DFT results

When Rb₃UI₂Br₆ (C2/m, monoclinic) is calculated with HSE06 hybrid DFT, the computed least direct gap is 1.52 eV.

When PaSeSBr (P3m1, trigonal) is calculated with r2SCAN+rVV10, the electron effective mass is 11.00 m_e.

We ran r2SCAN meta-GGA on SnZrICl5 (P1) and found that its formation energy is -1.61 eV/atom.

We ran r2SCAN meta-GGA on RbLi3Zn4F12 (Im-3) and found that its electrons per atom (filled shells, Rb 4p) is 6.0, its band centre from the valence band top (filled shells, Rb 4p) is -7.51 eV, its electrons per atom (filled shells, Zn 3d) is 10, its band centre from the valence band top (filled shells, Zn 3d) is -3.09 eV, its electrons per atom (filled shells, F 2p) is 5.8 and its band centre from the valence band top (filled shells, F 2p) is -2.59 eV.

When Cd3ZnSe4 (P3m1) is calculated with r2SCAN meta-GGA, the formation energy is -0.76 eV/atom.

We ran r2SCAN shifted to the HSE06 gap with spin–orbit coupling on Bi(AsF₆)F₂ (P2₁/m, monoclinic) and found that its refractive index at 589 nm (at 21° from c) is 1.60, its refractive index at 589 nm (at 40° from a) is 1.61 and its refractive index at 589 nm (along b) is 1.64.

When Ca₂Ag₂Ge (C2/c, monoclinic) is calculated with r2SCAN meta-GGA, the resistivity times mean free path along worst axis is 81.7 ×10⁻¹⁶ Ω m².

We ran r2SCAN meta-GGA on Y₃Mg₃Pt₂Au (P6̄2m, hexagonal) and found that its absorption of a small sphere in water (400 to 700 nm) is 22 μm²/μm³ and its absorption of a small sphere in water (700 to 1350 nm) is 6.6 μm²/μm³.

When FrAuSiS₃ (C2/m, monoclinic) (at 300 K) is calculated with r2SCAN+rVV10, the median speed (heat carriers along the best direction) is 0.93 km/s and the median lifetime (heat carriers along the best direction) is 5.9 ps.

We ran HSE06 hybrid DFT on C₁₁H₁₄CuN₄O₇ (P1̄, triclinic) and found that its computed least direct gap is 3.71 eV.

We ran HSE06 with spin–orbit coupling on p-type conduction in YAg₃Te₃ (R3̄, rhombohedral) and found that its Seebeck coefficient at 900 K (doping 1e+18 per cm³) is 572 μV/K, its Seebeck coefficient at 900 K (doping 1e+19 per cm³) is 379 μV/K, its Seebeck coefficient at 900 K (doping 1e+20 per cm³) is 216 μV/K and its Seebeck coefficient at 900 K (doping 1e+21 per cm³) is 81 μV/K.

When a Sr₂Rh₃IrSb₄(100) slab (P4̄m2, tetragonal) (outermost layer SrRh₂Sb₂, subsurface SrRhIrSb₂) is calculated with r2SCAN meta-GGA, the work function is 3.88 eV.

When InGaO₃ II is calculated with r2SCAN meta-GGA, the static dielectric constant is 11.8.

When LiIrSe₂ (P3̄m1, trigonal) is calculated with DFT (PBEsol) (remark: doubtful: two programs disagree under PBEsol), the hole mass (harmonic mean over directions) is 0.574 m_e.

We ran rVV10 on BaSrAu₂Ga₂Sn₄ (Amm2, orthorhombic) (remark: doubtful) and found that its density of states within about 0.2 eV of the Fermi level is 0.374 states/eV per atom.

When UIr₂ (Fd3̄m, cubic) is calculated with r2SCAN meta-GGA, the interband ε2 (0.5 eV) is 60, the interband ε2 (0.75 eV) is 71, the interband ε2 (1 eV) is 56, the interband ε2 (1.25 eV) is 42, the interband ε2 (1.5 eV) is 49 and the interband ε2 (2 eV) is 36.

We ran r2SCAN meta-GGA on tantalum (Ta) (Im3̄m, cubic) (-0.5% biaxial strain in the (111) plane) and found that its resistivity at 300 K is 14.2 μΩ cm. When unstrained Ta (bcc, Im-3m) is measured, the resistivity is 12.5 μΩ cm (293 K).

When the GaN/Al₀.₈Ba₀.₂O₀.₈₅N₀.₃₇ interface is calculated with r2SCAN meta-GGA (remark: a learned potential made the glass), the insulator density is 3.46 g/cm³ and the insulator's optical permittivity is 3.13.

We ran r2SCAN meta-GGA on LaCrB4 (Pbam) and found that its elastic constant (C11) is 418 GPa, its elastic constant (C12) is 35.7 GPa, its elastic constant (C13) is 91.3 GPa, its elastic constant (C22) is 409 GPa, its elastic constant (C23) is 98.8 GPa and its elastic constant (C33) is 323 GPa.

When Sc2ZrPt2 (P4/mbm) is calculated with r2SCAN meta-GGA, the states at Fermi level with spin-orbit coupling is 0.94 per eV per atom and the cohesive energy with spin-orbit coupling is 5.78 eV/atom.

When Ba₂Nd₂Cu₂Ti₂O₁₁ (P4/mmm, tetragonal) is calculated with r2SCAN+U, the electrons per atom (filled shells, Ti 3d) is 1.9, the band centre from the valence band top (filled shells, Ti 3d) is -3.71 eV, the electrons per atom (filled shells, O 2p) is 5.1 and the band centre from the valence band top (filled shells, O 2p) is -2.55 eV.

We ran HSE06 with spin–orbit coupling on mobile electrons in Ba₃SbBO₃ (P6₃/mmc, hexagonal) and found that its Seebeck coefficient at 900 K (doping 1e+18 per cm³) is -775 μV/K, its Seebeck coefficient at 900 K (doping 1e+19 per cm³) is -576 μV/K, its Seebeck coefficient at 900 K (doping 1e+20 per cm³) is -379 μV/K and its Seebeck coefficient at 900 K (doping 1e+21 per cm³) is -186 μV/K.

When MnFeGa (P63/mmc) is calculated with r2SCAN meta-GGA, the site moments (Mn) is 3.49 μB, the site moments (Fe) is 2.65 μB and the site moments (Ga) is -0.11 μB.

We ran r2SCAN meta-GGA on scheelite-type RbRuO₄ and found that its electron effective mass is 6.70 m_e.

When La₂IrSn (Cmcm, orthorhombic) is calculated with r2SCAN meta-GGA, the colour CIELAB (L*) is 71, the colour CIELAB (a*) is 2, the colour CIELAB (b*) is -1 and the colour CIELAB (C*) is 2.

We ran PBE0 on NaScTi2O6 (R3) and found that its electronic permittivity is 3.59, its lowest optical vibration at Γ is 112 cm⁻¹ and its highest vibration at Γ, with the longitudinal shift is 779 cm⁻¹.

We ran r2SCAN meta-GGA on YNiCu₂Zn (Imm2, orthorhombic) and found that its interband ε2 (0.5 eV) is 89, its interband ε2 (0.75 eV) is 78, its interband ε2 (1 eV) is 31, its interband ε2 (1.25 eV) is 21, its interband ε2 (1.5 eV) is 19 and its interband ε2 (2 eV) is 15.

When K2NaAs (P63/mmc) is calculated with r2SCAN+rVV10, the formation energy is -0.52 eV/atom.

We ran r2SCAN+rVV10 on SrCa₂P (R3̄m, rhombohedral) and found that its formation energy is -0.74 eV/atom.

We ran r2SCAN shifted to the HSE06 gap on Sn21O6(OH)14Cl16 (R32) and found that its onset of direct absorption at 1 per μm is 4.00 eV, its computed onset above band gap is 0.03 eV, its onset of direct absorption at 10 per μm is 4.23 eV, its direct absorption at 589 nm is 0.00 per μm and its efficiency of an ideal solar cell 0.5 μm thick by direct absorption is 0.0 %.

When CsCd2Cl5 (Cmcm) is calculated with r2SCAN+rVV10 shifted to the HSE06 gap, the refractive index at 589 nm (along a) is 1.82, the refractive index at 589 nm (along b) is 1.84 and the refractive index at 589 nm (along c) is 1.85.

When barium orthogermanate (Ba₂GeO₄) (Fddd, orthorhombic) is calculated with SCAN+rVV10, the electron effective mass is 0.40 m_e.